Simulation summary

- Mg3ZnO4 [Pm-3m], interstitial O: HSE06 (remark: further charges may be stable) transition level above valence band (0/-2) 3.73 eV, transition level below conduction band (0/-2) 0.47 eV
- ZB indium phosphide, (Sn_In + O_P) complex: r2SCAN transition level above valence band (+2/0) 0.21 eV
- Li2MgSi [P-43m, No. 215], Fe_Mg center, Wyck. 3c, x/a = 0, y/b = 0.5, z/c = 0.5: r2SCAN with HSE06 band edges transition level above valence band (+1/0) 0.18 eV, transition level below conduction band (+1/0) 0.31 eV, transition level above valence band (0/-1) 0.43 eV, transition level below conduction band (0/-1) 0.07 eV
- Sr2In2O5 [C2/m, No. 12], Li_Sr center: HSE06 (remark: further charges may be stable) transition level above valence band (+1/0) 0.09 eV, transition level below conduction band (+1/0) 2.94 eV, transition level above valence band (0/-1) 0.69 eV, transition level below conduction band (0/-1) 2.34 eV
- In2Se3 [Imm2], Se on In's site: r2SCAN+rVV10 with HSE06 band edges transition level above valence band (0/-1) 0.47 eV, transition level below conduction band (0/-1) 0.66 eV
- monoclinic gallium oxide, Ga_i center: PBE0 transition level above valence band (+3/+1) 3.96 eV
- CaMgGe [Pnma], interstitial Ca: HSE06 (remark: further charges may be stable) transition level above valence band (+2/+1) 0.24 eV, transition level below conduction band (+2/+1) 0.05 eV, transition level above valence band (+1/0) 0.28 eV, transition level below conduction band (+1/0) 0.01 eV
- m-lanthanum niobate, Mg_La center: r2SCAN with HSE06 band edges transition level above valence band (+3/+2) 0.45 eV, transition level below conduction band (+3/+2) 4.92 eV
- CaMg3GeN4 [Cm, No. 8], Va_N center, Wyckoff site 2a, x = 0.73, y = 0, z = 0.33: DD-RSH-CAM (remark: further charges may be stable) transition level above valence band (+3/+2) 0.51 eV, transition level below conduction band (+3/+2) 2.39 eV, transition level above valence band (+2/+1) 0.76 eV, transition level below conduction band (+2/+1) 2.14 eV, transition level above valence band (+1/0) 2.88 eV, transition level below conduction band (+1/0) 0.02 eV
- Ag2SiO3 (silver metasilicate) [P212121, No. 19], As_Si center: r2SCAN with HSE06 band edges transition level above valence band (+1/0) 1.93 eV, transition level below conduction band (+1/0) 0.09 eV
- CdSbS2Cl [Pnma], Cl on S's site, site 4c at 0.24 0.25 0.33: HSE06 transition level above valence band (+1/-1) 2.06 eV, transition level below conduction band (+1/-1) 0.35 eV
- ScInS3 [Cmc21], S on In's site: HSE06 (remark: further charges may be stable) transition level above valence band (+1/-1) 1.12 eV, transition level below conduction band (+1/-1) 1.55 eV
- HfGeO4 (hafnium germanate) [I41/a, No. 88], Va_Hf center: HSE06 transition level above valence band (0/-4) 1.96 eV, transition level below conduction band (0/-4) 4.29 eV
- MgCN2 (magnesium cyanamide) [P63/mmc, No. 194], Cu_i center: r2SCAN with HSE06 band edges (remark: further charges may be stable) transition level above valence band (+1/-1) 3.48 eV, transition level below conduction band (+1/-1) 1.49 eV
- Cu2Al2Te3Se [C2, No. 5], Va_Te center, Wyckoff site 2a, x = 0, y = 0.74, z = 0: r2SCAN+rVV10 with HSE06 band edges (remark: further charges may be stable) transition level above valence band (+2/0) 0.34 eV, transition level below conduction band (+2/0) 1.70 eV, transition level above valence band (0/-2) 1.16 eV, transition level below conduction band (0/-2) 0.88 eV
- Sr2Ge3O8 [C2/m, No. 12], Li_Sr center: DD-RSH-CAM transition level above valence band (0/-1) 2.30 eV, transition level below conduction band (0/-1) 4.17 eV
- Bi2ZnZrO6 [R3, No. 146], Cr_Zr center: HSE06 transition level above valence band (-1/-4) 3.87 eV, transition level below conduction band (-1/-4) 0.39 eV
- alpha-quartz GeO2 [P3121], O vacancy: HSE06 (remark: further charges may be stable) transition level above valence band (+2/0) 2.55 eV, transition level below conduction band (+2/0) 3.04 eV
- h-boron nitride, Ni_B center: r2SCAN+rVV10 with HSE06 band edges transition level above valence band (+1/0) 1.03 eV, transition level below conduction band (+1/0) 4.49 eV, transition level above valence band (0/-1) 2.71 eV, transition level below conduction band (0/-1) 2.81 eV, transition level above valence band (-1/-2) 5.22 eV, transition level below conduction band (-1/-2) 0.30 eV
- C10H6N2O4 [P-1], F on O's site, site 2i at 0.29 0.43 0.92: r2SCAN+rVV10 with HSE06 band edges (remark: further charges may be stable) transition level above valence band (0/-1) 2.58 eV, transition level below conduction band (0/-1) 0.26 eV
- Bi10Mo3O24 [C2, No. 5], Mo_Bi center, Wyck. 4c, x/a = 0.24, y/b = 0.48, z/c = 0.81: DD-RSH-CAM (remark: From another starting structure this defect rearranged the whole cell, so a lower form exists, its energies are upper limits, and its levels may be wrong) transition level above valence band (-1/-2) 3.73 eV, transition level below conduction band (-1/-2) 0.85 eV
- Ga2GeSe [I-42d], interstitial Se: r2SCAN with HSE06 band edges transition level above valence band (+2/0) 0.20 eV, transition level below conduction band (+2/0) 1.00 eV
- KCu3Te2 [C2/m, No. 12], Zn_Cu center, 4i site at (0.09, 0, 0.41): r2SCAN with HSE06 band edges transition level above valence band (+1/0) 0.73 eV, transition level below conduction band (+1/0) 0.63 eV, transition level above valence band (0/-1) 0.84 eV, transition level below conduction band (0/-1) 0.52 eV
- CaSc2O4 (calcium scandate) [Fd-3m, No. 227], Zr_Sc center: DD-RSH-CAM (remark: further charges may be stable) transition level above valence band (+1/0) 6.54 eV, transition level below conduction band (+1/0) 0.85 eV
- wurtzite-stannite copper cadmium tin sulfide, Va_Cu center: r2SCAN with HSE06 band edges transition level above valence band (0/-1) 0.07 eV, transition level below conduction band (0/-1) 1.06 eV
- ordered Mg0.5Zn0.5Se [Pmc21, No. 26], Se_i center: r2SCAN+rVV10 with HSE06 band edges (remark: further charges may be stable) transition level above valence band (0/-2) 2.72 eV, transition level below conduction band (0/-2) 0.28 eV
- YSi3N5 [P212121, No. 19], Va_Y center: r2SCAN with HSE06 band edges transition level above valence band (-2/-3) 2.05 eV, transition level below conduction band (-2/-3) 3.09 eV
- weberite-type Y3TaO7 [C2221, No. 20], Ta_Y center, Wyck. 8c, x/a = 0.23, y/b = 0.27, z/c = 0.26: DD-RSH-CAM transition level above valence band (-2/-3) 5.18 eV, transition level below conduction band (-2/-3) 1.33 eV, transition level above valence band (-3/-4) 5.23 eV, transition level below conduction band (-3/-4) 1.27 eV
- pyrochlore-type lanthanum zirconate, Va_Zr center: r2SCAN with HSE06 band edges transition level above valence band (+1/-1) 1.79 eV, transition level below conduction band (+1/-1) 3.81 eV
- ZnBeTe2 [Pmn21, No. 31], Ho_Zn center: r2SCAN+rVV10 with HSE06 band edges (remark: further charges may be stable; 4f levels left out) transition level above valence band (+1/-1) 1.95 eV, transition level below conduction band (+1/-1) 0.68 eV, transition level below conduction band (-1/-2) 0.16 eV
- orthorhombic yttrium tungstate, H_i center: DD-RSH-CAM transition level above valence band (+1/0) 5.97 eV, transition level below conduction band (+1/0) 2.98 eV, transition level above valence band (0/-1) 7.00 eV, transition level below conduction band (0/-1) 1.95 eV
- cubic Y2O3 [Ia-3], Si on O's site: HSE06 transition level above valence band (+4/+3) 3.31 eV, transition level below conduction band (+4/+3) 2.34 eV, transition level above valence band (0/-2) 4.86 eV, transition level below conduction band (0/-2) 0.79 eV